First-principles data

With r2SCAN shifted to the HSE06 gap, we obtain for Na4Au2BiP (Amm2) a theoretical optical absorption onset relative to Eg of 0.27 eV, an E_onset (direct absorption, α = 10/μm) of 1.20 eV, a direct optical absorption coefficient α at λ = 589 nm of 23 per μm and an ideal solar cell efficiency η (thickness L = 0.5 μm, direct absorption) of 21.2 %.

With r2SCAN+rVV10 shifted to the HSE06 gap, we obtain for Er4O3Br4 (Pmm2) (remark: 4f levels left out) a theoretical optical absorption onset relative to Eg of 0.57 eV, an E_onset (direct absorption, α = 10/μm) of 2.42 eV, a direct optical absorption coefficient α at λ = 589 nm of 0.00 per μm and an ideal solar cell efficiency η (thickness L = 0.5 μm, direct absorption) of 12.9 %.

With r2SCAN shifted to the HSE06 gap, we obtain for Tl2NpTa3O12 (R-3m) a theoretical optical absorption onset relative to Eg of 0.99 eV, an E_onset (direct absorption, α = 10/μm) of 3.86 eV, a direct optical absorption coefficient α at λ = 589 nm of 0.00 per μm and an ideal solar cell efficiency η (thickness L = 0.5 μm, direct absorption) of 2.3 %.

Calculations on SrCaMnNbO6 (I-4m2) with r2SCAN+U shifted to the HSE06 gap yield a theoretical optical absorption onset relative to Eg of 0.48 eV, an E_onset (direct absorption, α = 10/μm) of 5.19 eV, a direct optical absorption coefficient α at λ = 589 nm of 0.00 per μm and an ideal solar cell efficiency η (thickness L = 0.5 μm, direct absorption) of 5.5 %.